Task: estimate the r2SCAN result for SmRh₃Si₂ (P6/mmm, No. 191).
Answer: plasma frequency ωp 5.02 eV, square root of the mean-square Fermi velocity 8.24 ×10⁵ m/s, λ × ρ0 16.8 ×10⁻¹⁶ Ω m², smallest principal plasma frequency 2.90 eV, largest principal value of ωp 7.67 eV and best-axis ρλ 7.85 ×10⁻¹⁶ Ω m²

Task: estimate the r2SCAN result for YCo₂NiGa₄ (R3̄m, No. 166).
Answer: plasma frequency ωp 3.15 eV, square root of the mean-square Fermi velocity 4.00 ×10⁵ m/s, λ × ρ0 21.3 ×10⁻¹⁶ Ω m², smallest principal plasma frequency 1.89 eV, largest principal value of ωp 3.62 eV and best-axis ρλ 16.5 ×10⁻¹⁶ Ω m²

Q: What does r²SCAN+rVV10 give for Sr₂RhSi (R3m, No. 160)?
A: The plasma frequency ωp is 4.27 eV, the square root of the mean-square Fermi velocity is 5.57 ×10⁵ m/s, the λ × ρ0 is 16.1 ×10⁻¹⁶ Ω m², the smallest principal plasma frequency is 1.92 eV, the largest principal value of ωp is 5.05 eV and the best-axis ρλ is 11.9 ×10⁻¹⁶ Ω m².

Task: estimate the r2SCAN result for Ru3B (Cmcm).
Answer: plasma frequency ωp 5.05 eV, square root of the mean-square Fermi velocity 3.84 ×10⁵ m/s, λ × ρ0 7.96 ×10⁻¹⁶ Ω m², smallest principal plasma frequency 3.78 eV, largest principal value of ωp 6.60 eV and best-axis ρλ 5.00 ×10⁻¹⁶ Ω m²

Q: What does r²SCAN+rVV10 give for Rb₂HgPtBr₆ (Fm3̄m, No. 225)?
A: The plasma frequency ωp is 1.03 eV, the square root of the mean-square Fermi velocity is 4.75 ×10⁵ m/s and the λ × ρ0 is 277 ×10⁻¹⁶ Ω m².

Q: What does r2SCAN give for Ba₂MgZn₄Si₃ (P4̄m2, No. 115)?
A: The plasma frequency ωp is 3.27 eV, the square root of the mean-square Fermi velocity is 5.68 ×10⁵ m/s, the λ × ρ0 is 28.1 ×10⁻¹⁶ Ω m², the smallest principal plasma frequency is 1.88 eV, the largest principal value of ωp is 3.77 eV and the best-axis ρλ is 21.5 ×10⁻¹⁶ Ω m².

Q: What does r2SCAN give for Mg3Pd2AuIn3 (P-62m)?
A: The plasma frequency ωp is 5.27 eV, the square root of the mean-square Fermi velocity is 9.15 ×10⁵ m/s, the λ × ρ0 is 17.6 ×10⁻¹⁶ Ω m², the smallest principal plasma frequency is 5.22 eV, the largest principal value of ωp is 5.29 eV and the best-axis ρλ is 16.1 ×10⁻¹⁶ Ω m².

Task: estimate the r2SCAN result for Sr2Os3B5 (C2).
Answer: plasma frequency ωp 2.67 eV, square root of the mean-square Fermi velocity 3.37 ×10⁵ m/s, λ × ρ0 25.3 ×10⁻¹⁶ Ω m², smallest principal plasma frequency 2.02 eV, largest principal value of ωp 3.04 eV and best-axis ρλ 19.5 ×10⁻¹⁶ Ω m²